| Formula | Space group | System | Method | Result |
|---|---|---|---|---|
| zinc silicon diphosphide | Pna2$_{1}$, No. 33 | - | DFT-PBEsol | lowest optical phonon at the zone centre (negative if imaginary) 81.03 cm⁻¹ |
| LuCu2O4 | C2/c | at 300 K | DFT-r2SCAN | lattice thermal conductivity (a) 14 W/(m K); lattice thermal conductivity (b) 14 W/(m K); lattice thermal conductivity (c) 15 W/(m K) |
| Hf$_{2}$NbRh | P4/mmm, No. 123 | - | DFT-r2SCAN | field gradient Vzz (Hf) 5.11 ×10²¹ V/m²; field gradient's asymmetry (Hf) 0.43; quadrupole coupling size (Hf) 417 MHz; highest NQR line (Hf) 87.6 MHz; field gradient Vzz (Nb) -6.36 ×10²¹ V/m²; field gradient's asymmetry (Nb) 0.00 |
| Ca$_{3}$Cu$_{6}$Zn$_{2}$ | Im$\bar{3}$m, No. 229 | - | DFT-r2SCAN | quadrupole coupling size (Cu) 28.2 MHz; highest NQR line (Cu) 14.1 MHz; field gradient Vzz (Zn) 6.89 ×10²¹ V/m²; field gradient's asymmetry (Zn) 0.00; quadrupole coupling size (Zn) 20.3 MHz; highest NQR line (Zn) 6.10 MHz |